DFT results

Q: What does PBEsol give for tetragonal GaAsS4 (I-4)?
A: The elastic constant C33 is 41.02 GPa, the elastic constant C44 is 23.84 GPa, the Poisson's ratio (Hill average) is 0.222, the longitudinal speed of sound in a polycrystal is 3.432 km/s, the transverse speed of sound in a polycrystal is 2.051 km/s and the elastic Debye temperature is 236.8 K.

Q: What does PBEsol give for rhombohedral CaB2SiO6 (R-3)?
A: The elastic constant C33 is 168.7 GPa, the elastic constant C44 is 51.83 GPa, the Poisson's ratio (Hill average) is 0.272, the longitudinal speed of sound in a polycrystal is 8.821 km/s, the transverse speed of sound in a polycrystal is 4.935 km/s and the elastic Debye temperature is 774.2 K.

Task: estimate the LDA result for tetragonal Sc5Co4Sn (P4/mmm).
Answer: elastic constant C33 201.5 GPa, elastic constant C44 46.79 GPa, largest spin moment on one atom 0.000 μB, Poisson's ratio (Hill average) 0.313, longitudinal speed of sound in a polycrystal 5.548 km/s and transverse speed of sound in a polycrystal 2.895 km/s

Task: estimate the rVV10 result for triclinic CuWO4 (P-1).
Answer: elastic constant C33 176 GPa, elastic constant C44 68.7 GPa and elastic constant C66 67.7 GPa